DFT results

| crystal | symmetry | system | method | remark | result |
|---|---|---|---|---|---|
| orthorhombic perovskite ScAlO3 | - | - | r2SCAN0 | - | calculated Eg 7.77 eV |
| monoclinic N2O4 | P21/c | (10-2) surface | r2SCAN+rVV10 | - | specific surface energy 0.15 J/m^2 |
| SmRhGe3 | I4mm | - | r2SCAN meta-GGA | - | shear modulus 45 GPa; Young's modulus E 119 GPa |
| sodium lithium antimonide Na2LiSb | P63/mmc | antimony-121 Mössbauer spectra | r2SCAN+rVV10 | - | Sb Mössbauer isomer shift with respect to InSb 1.60 mm/s; Sb quadrupole coupling constant -3.10 mm/s; principal EFG component Vzz at the Sb site 7.07 ×10²¹ V/m²; antimony electric field gradient (EFG) asymmetry parameter 0.00 |
| Ca2PdNiZn | Imm2 | at 20 GPa | r2SCAN meta-GGA | without LO-TO splitting | highest Γ-point phonon frequency 300 cm-1 |
| Sr2SnSe4 | P21/m | - | HSE06 hybrid DFT | - | calculated minimum direct energy gap 2.19 eV; calculated band gap including spin-orbit coupling 2.14 eV; calculated minimum vertical band gap in the presence of SOC 2.14 eV |
| Ru2RhNiAl4 intermetallic | Pmm2 | uniaxial strain ε = -1% along [100] | HSE06 hybrid DFT | - | electronic density of states near the Fermi level (within about 0.2 eV) 0.153 states/eV per atom; strain energy per atom 1.271 meV/atom; longitudinal stress in uniaxial tension (+) or compression (−) -3.230 GPa |
| FrTaSiS5 | P-1 | - | HSE06 hybrid DFT | - | calculated minimum direct energy gap 1.65 eV; calculated band gap including spin-orbit coupling 1.63 eV; calculated minimum vertical band gap in the presence of SOC 1.63 eV |